{"formula": "CrGaO3", "sg": "C2/c", "xc": "r2SCAN+U shifted to the HSE06 gap", "energy at which direct absorption first reaches 1 per micrometre [eV]": 4.77, "computed absorption onset energy minus bandgap [eV]": 0.12, "energy at which direct absorption first reaches 10 per micrometre [eV]": 5.44, "coefficient of direct absorption for 589 nm light [per μm]": 0.00, "maximum theoretical PV efficiency for a 0.5-micrometer-thick absorber (direct absorption only) [%]": 0.0}
{"formula": "BeH12N6Na4", "sg": "Fdd2", "xc": "r2SCAN shifted to the HSE06 gap", "energy at which direct absorption first reaches 1 per micrometre [eV]": 3.77, "computed absorption onset energy minus bandgap [eV]": 0.10, "energy at which direct absorption first reaches 10 per micrometre [eV]": 5.41, "coefficient of direct absorption for 589 nm light [per μm]": 0.00, "maximum theoretical PV efficiency for a 0.5-micrometer-thick absorber (direct absorption only) [%]": 0.4}
{"formula": "Cs4I5Rb", "sg": "Immm", "xc": "r2SCAN+rVV10 shifted to the HSE06 gap", "energy at which direct absorption first reaches 1 per micrometre [eV]": 4.97, "computed absorption onset energy minus bandgap [eV]": 0.02, "energy at which direct absorption first reaches 10 per micrometre [eV]": 5.43, "coefficient of direct absorption for 589 nm light [per μm]": 0.00, "maximum theoretical PV efficiency for a 0.5-micrometer-thick absorber (direct absorption only) [%]": 0.0}
{"formula": "In3AlF6", "sg": "Immm", "xc": "r2SCAN shifted to the HSE06 gap", "energy at which direct absorption first reaches 1 per micrometre [eV]": 3.95, "computed absorption onset energy minus bandgap [eV]": 0.42, "energy at which direct absorption first reaches 10 per micrometre [eV]": 4.07, "coefficient of direct absorption for 589 nm light [per μm]": 0.00, "maximum theoretical PV efficiency for a 0.5-micrometer-thick absorber (direct absorption only) [%]": 0.0}
{"formula": "HfNa3S8Sm3", "sg": "R-3m", "xc": "r2SCAN shifted to the HSE06 gap", "remark": "4f levels left out", "energy at which direct absorption first reaches 1 per micrometre [eV]": 3.48, "computed absorption onset energy minus bandgap [eV]": 0.70, "energy at which direct absorption first reaches 10 per micrometre [eV]": 3.64, "coefficient of direct absorption for 589 nm light [per μm]": 0.00, "maximum theoretical PV efficiency for a 0.5-micrometer-thick absorber (direct absorption only) [%]": 2.6}
{"formula": "C2H6CoO6", "sg": "P2_1/c", "xc": "r2SCAN+U+rVV10 shifted to the HSE06 gap", "energy at which direct absorption first reaches 1 per micrometre [eV]": 5.16, "computed absorption onset energy minus bandgap [eV]": 0.45, "energy at which direct absorption first reaches 10 per micrometre [eV]": 6.29, "coefficient of direct absorption for 589 nm light [per μm]": 0.00, "maximum theoretical PV efficiency for a 0.5-micrometer-thick absorber (direct absorption only) [%]": 0.0}
{"formula": "Cl7Li3Mn2", "sg": "Cmc2_1", "xc": "r2SCAN+U shifted to the HSE06 gap", "energy at which direct absorption first reaches 1 per micrometre [eV]": 5.66, "computed absorption onset energy minus bandgap [eV]": 0.16, "energy at which direct absorption first reaches 10 per micrometre [eV]": 5.81, "coefficient of direct absorption for 589 nm light [per μm]": 0.00, "maximum theoretical PV efficiency for a 0.5-micrometer-thick absorber (direct absorption only) [%]": 0.0}
{"formula": "NpO6Sr2Zr", "sg": "C2/m", "xc": "r2SCAN shifted to the HSE06 gap", "energy at which direct absorption first reaches 1 per micrometre [eV]": 3.99, "computed absorption onset energy minus bandgap [eV]": 0.23, "energy at which direct absorption first reaches 10 per micrometre [eV]": 4.81, "coefficient of direct absorption for 589 nm light [per μm]": 0.00, "maximum theoretical PV efficiency for a 0.5-micrometer-thick absorber (direct absorption only) [%]": 0.1}
{"formula": "CoF6LiY", "sg": "P4_2nm", "xc": "r2SCAN+U shifted to the HSE06 gap", "energy at which direct absorption first reaches 1 per micrometre [eV]": 7.71, "computed absorption onset energy minus bandgap [eV]": 2.46, "energy at which direct absorption first reaches 10 per micrometre [eV]": 7.95, "coefficient of direct absorption for 589 nm light [per μm]": 0.00, "maximum theoretical PV efficiency for a 0.5-micrometer-thick absorber (direct absorption only) [%]": 0.0}
{"formula": "AlO6WY", "sg": "P-31c", "xc": "r2SCAN shifted to the HSE06 gap", "energy at which direct absorption first reaches 1 per micrometre [eV]": 4.81, "computed absorption onset energy minus bandgap [eV]": 0.20, "energy at which direct absorption first reaches 10 per micrometre [eV]": 5.02, "coefficient of direct absorption for 589 nm light [per μm]": 0.00, "maximum theoretical PV efficiency for a 0.5-micrometer-thick absorber (direct absorption only) [%]": 0.0}
{"formula": "BaClCuO2", "sg": "Cmcm", "xc": "r2SCAN shifted to the HSE06 gap", "energy at which direct absorption first reaches 1 per micrometre [eV]": 3.40, "computed absorption onset energy minus bandgap [eV]": 0.50, "energy at which direct absorption first reaches 10 per micrometre [eV]": 4.28, "coefficient of direct absorption for 589 nm light [per μm]": 0.00, "maximum theoretical PV efficiency for a 0.5-micrometer-thick absorber (direct absorption only) [%]": 1.0}
{"formula": "La3NbO4S3", "sg": "Pna2_1", "xc": "r2SCAN shifted to the HSE06 gap", "energy at which direct absorption first reaches 1 per micrometre [eV]": 3.61, "computed absorption onset energy minus bandgap [eV]": 0.04, "energy at which direct absorption first reaches 10 per micrometre [eV]": 3.73, "coefficient of direct absorption for 589 nm light [per μm]": 0.00, "maximum theoretical PV efficiency for a 0.5-micrometer-thick absorber (direct absorption only) [%]": 0.9}
{"formula": "Cs3KCr2O8", "sg": "P-3m1", "xc": "r2SCAN shifted to the HSE06 gap", "energy at which direct absorption first reaches 1 per micrometre [eV]": 4.58, "computed absorption onset energy minus bandgap [eV]": 0.04, "energy at which direct absorption first reaches 10 per micrometre [eV]": 4.70, "coefficient of direct absorption for 589 nm light [per μm]": 0.00, "maximum theoretical PV efficiency for a 0.5-micrometer-thick absorber (direct absorption only) [%]": 0.0}
{"formula": "F2Na5PS4", "sg": "Amm2", "xc": "r2SCAN shifted to the HSE06 gap", "energy at which direct absorption first reaches 1 per micrometre [eV]": 4.04, "computed absorption onset energy minus bandgap [eV]": 0.35, "energy at which direct absorption first reaches 10 per micrometre [eV]": 5.11, "coefficient of direct absorption for 589 nm light [per μm]": 0.00, "maximum theoretical PV efficiency for a 0.5-micrometer-thick absorber (direct absorption only) [%]": 0.1}
{"formula": "Cl3RbZn", "sg": "Cmc2_1", "xc": "r2SCAN+rVV10 shifted to the HSE06 gap", "energy at which direct absorption first reaches 1 per micrometre [eV]": 5.90, "computed absorption onset energy minus bandgap [eV]": 0.05, "energy at which direct absorption first reaches 10 per micrometre [eV]": 6.49, "coefficient of direct absorption for 589 nm light [per μm]": 0.00, "maximum theoretical PV efficiency for a 0.5-micrometer-thick absorber (direct absorption only) [%]": 0.0}
{"formula": "CaGeMnO4", "sg": "Pnma", "xc": "r2SCAN+U shifted to the HSE06 gap", "energy at which direct absorption first reaches 1 per micrometre [eV]": 4.27, "computed absorption onset energy minus bandgap [eV]": 0.82, "energy at which direct absorption first reaches 10 per micrometre [eV]": 5.60, "coefficient of direct absorption for 589 nm light [per μm]": 0.00, "maximum theoretical PV efficiency for a 0.5-micrometer-thick absorber (direct absorption only) [%]": 0.2}